First-principles data

1T-TiS2 was studied in rev-vdW-DF2, where its net magnetic moment equals 0.00 μB per formula unit.
Within DFT (LDA), CoFePt2Ni4 (space group Pmmm) (remark: another spin order may be lower) is found to have a net magnetic moment of 7.58 μB per formula unit.
LiGa2Al4SnAs7 (space group P3m1) was studied in DFT (r2SCAN), where its net magnetic moment equals 0.00 μB per formula unit.
CsZn2SiAs3 (space group P42/mmc) was studied in DFT (r2SCAN), where its net magnetic moment equals 0.00 μB per formula unit.
Within DFT (r2SCAN), CrMn5Co6 (space group Immm) is found to have a net magnetic moment of 22.55 μB per formula unit.
NaLi2AlF6 (space group R3) was studied in r²SCAN+rVV10, where its net magnetic moment equals 0.00 μB per formula unit.
Within r²SCAN+rVV10, CdGaAsS (space group Pmn21) is found to have a net magnetic moment of 0.00 μB per formula unit.
Bi2NiHfO6 (space group R3) was studied in DFT (r2SCAN), where its net magnetic moment equals 0.00 μB per formula unit.